First-principles data

Calculations on ThPtP (P6̄m2) with r²SCAN yield an optical transmission window width above the lowest-energy plasmon of 0.00 eV, a photon-energy span of the hyperbolic band of 0.41 eV, a chroma in the L*a*b* color space of 11, a lightness index L* of 75, an a* value of 0.00 and a b* color value (+ yellow, − blue) of 11. With r²SCAN, we obtain for ScMnSb (P4/nmm) a mass density of 6.06 g/cc, an E_compound − E_competing phases of 81 meV per atom, a cohesive energy of the solid of 3.93 eV per atom and a density of states at the Fermi energy of 0.48 per eV per atom. With r²SCAN, we obtain for LuAgSe2 (P-421m) an average volume per atom of 23.5 Å3/atom. Calculations on alpha-rhombohedral B (-3% biaxial strain in the (0001) plane, other dimensions held) with r2SCAN0 yield a calculated minimum vertical band gap of 2.505 eV. Experiment gives B (amorphous) a smallest direct gap of 2.08 eV (298 K, onset of direct absorption, tentative assignment, 0.37 um film, optical absorption). With r2SCANh, we obtain for Cu₄TiS₄ (I4̄2m) a net spin moment of 0.00 Bohr magnetons per atom. With LDA, we obtain for diamond-cubic Ge (Fd-3m) a νH of 0.218, a speed of sound (longitudinal, polycrystalline) of 5.056 km s⁻¹, a polycrystalline shear wave velocity of 3.037 km s⁻¹ and a ΘD (elastic) of 355.9 K. Experimentally, Ge (Fd-3m) has a Poisson's ratio of 0.28, a longitudinal speed of sound of 5400 m/s (low frequency), a transverse speed of sound of 3.26 km/s and a Debye temperature of 366 K. Calculations on Zr₃Nb₂NiBi₃ (P6₃/mcm) with a learned potential, at 300 K with vibrations, on a structure that the potential relaxed and DFT didn't yield a volume at 300 K from a machine-learned potential including vibrational effects of 20.36 Å3/atom. Calculations on CsSnBi (Imm2) with r2SCAN+rVV10 yield a calculated E_gap of 0.70 eV.